{"compound": "AlSb(110)/PdS(100) stack", "method": "r²SCAN+rVV10", "ideal work of separation (W_sep) [J/m2]": 1.59, "shortest interatomic distance across the interface [Å]": 2.26, "interface dipole barrier [eV]": -0.69}
{"compound": "Mg(10-10)/GdVO4(110) stack", "method": "r²SCAN+rVV10", "remark": "this method failed a lab check: work of separation", "ideal work of separation (W_sep) [J/m2]": 0.992}
{"compound": "NbSb2(20-1)/Gd2O3(110) stack", "method": "r²SCAN+rVV10", "remark": "this method failed a lab check: work of separation", "ideal work of separation (W_sep) [J/m2]": 0.77}
{"compound": "LaB6(111)/Pd2Si(0001) stack", "method": "r²SCAN+rVV10", "ideal work of separation (W_sep) [J/m2]": 2.13, "shortest interatomic distance across the interface [Å]": 2.17, "contact potential across the interface [eV]": -0.453}
{"compound": "Fm-3m Li2S(111) on C2/c SrAl4O7(100)", "method": "r²SCAN+rVV10", "ideal work of separation (W_sep) [J/m2]": 0.841, "shortest interatomic distance across the interface [Å]": 1.81, "interface dipole barrier [eV]": 0.714}
{"compound": "Pt3Ge(112)/MoO3(100) stack", "method": "r²SCAN+rVV10", "remark": "this method failed a lab check: work of separation", "ideal work of separation (W_sep) [J/m2]": 0.665}
{"compound": "I-42d CdSiAs2(101) on Pbca PdSe2(001)", "method": "r²SCAN+rVV10", "ideal work of separation (W_sep) [J/m2]": 0.361, "shortest interatomic distance across the interface [Å]": 2.59, "interface dipole barrier [eV]": -0.281}
{"compound": "GaSb(111)A/WSe2(0001) stack", "method": "r²SCAN+rVV10", "ideal work of separation (W_sep) [J/m2]": 0.33, "shortest interatomic distance across the interface [Å]": 3.46, "interface dipole barrier [eV]": 0.13}
{"compound": "BiTaO4(010)/Ca2SnO4(010) stack", "method": "r²SCAN+rVV10", "ideal work of separation (W_sep) [J/m2]": 1.50, "shortest interatomic distance across the interface [Å]": 2.20, "interface dipole barrier [eV]": 0.135}
{"compound": "CuAu(101)–NbO(110) interface", "method": "r²SCAN+rVV10", "separation work [J/m2]": 2.43, "work of adhesion (capped at twice the metal surface energy) [J/m2]": 2.43, "Young–Dupré contact angle [°]": 43, "film–substrate separation [Å]": 2.10}
{"compound": "W(110)–InTaO4(010) interface", "method": "r²SCAN+rVV10", "remark": "this method failed a lab check: a work of adhesion's change between two substrates", "separation work [J/m2]": 2.12, "work of adhesion (capped at twice the metal surface energy) [J/m2]": 2.12, "Young–Dupré contact angle [°]": 117}
{"compound": "SmSF(001)/CuRhO2(01-12) stack", "method": "r²SCAN+rVV10", "ideal work of separation (W_sep) [J/m2]": 1.03, "shortest interatomic distance across the interface [Å]": 2.31, "interface dipole barrier [eV]": 0.38}